DFT results

r²SCAN gives W2NiBe2Si (space group C2/m) a magnetic moment of 0.00 μB/formula unit.

r²SCAN gives copper pyrovanadate (space group Fdd2) a magnetic moment of 0.00 μB/formula unit.

r²SCAN gives lithium aluminum disulfide (space group P3m1) a magnetic moment of 0.00 μB/formula unit.

r2SCAN+rVV10 predicts that AlPdKBr₆ (space group P1̄) has a magnetic moment of 0.00 μB/formula unit.

r2SCAN+U gives VNb₂Mg₂O₈ (space group C2/c) a magnetic moment of 0.00 μB/formula unit.

r2SCAN+U predicts that Ti₇LaO₁₂ (space group Cc) has a magnetic moment of 0.00 μB/formula unit.

r2SCAN+rVV10 predicts that Al₂CuLiTe₄ (space group I4̄) has a magnetic moment of 0.00 μB/formula unit.

r2SCAN+rVV10 gives VNbTa₂S₈ (space group Pmm2) (remark: another spin order may be lower) a magnetic moment of 3.45 μB/formula unit.